Simulation summary

At the r2SCAN level, Ti4C3N [I4/mmm] shows a conventional cell volume (16 atoms) of 159.2 Å³.
According to PET-OMat-S (machine-learned potential), Nb5Hf [C2/m] has a conventional cell volume (Z = 2) of 226.8 Å³ and a volume per atom of 18.90 Å³.
At the r2SCAN level, La₂Ni₉Al [Cmmm] shows a conventional cell volume (Z = 2) of 343.0 Å³.
At the PET-OMAD-S (machine-learned potential) level, Pt6SiGe3 [C2/m] shows a conventional cell volume of 311.0 Å³, a number of atoms in the cell of 20 and a volume per atom of 15.55 Å³.
At the r2SCAN level, Sb₃Al₃N₂As₄ [P3m1] shows a conventional cell volume (12 atoms) of 270.1 Å³.
According to r2SCAN, HfPd₄Pt₃ [Immm] has a conventional cell volume (Z = 2) of 248.8 Å³ and a volume per atom of 15.55 Å³.
At the r2SCAN level, Mn3FeCo2Ni6 [Pmm2] (remark: doubtful: the cell isn't fully relaxed) shows a conventional cell volume of 137.9 Å³ and a number of formula units Z of 1.
According to r2SCAN, LuGaGeO₅ [Pbam] has a conventional cell volume of 341.8 Å³ and a number of atoms in the cell of 32.
At the LDA level, Li₂MgGeTe₄ [I4̄] shows a conventional cell volume of 480.9 Å³, a number of atoms in the cell of 16 and a volume per atom of 30.06 Å³.
According to r2SCAN, Cs₂Po [Fm3̄m] has a conventional cell volume of 765.6 Å³ and a number of formula units Z of 4.
According to HSE06, ZnPb₃Se₂Te₂ [R3m] has a conventional cell volume (hexagonal axes) of 724.7 Å³, a number of atoms in the cell of 24 and a volume per atom of 30.20 Å³.
At the PET-MAD-S 1.6 (machine-learned potential) level, GaAl₂N₂Sb [Cm] shows a conventional cell volume (Z = 2) of 176.0 Å³ and a volume per atom of 14.67 Å³.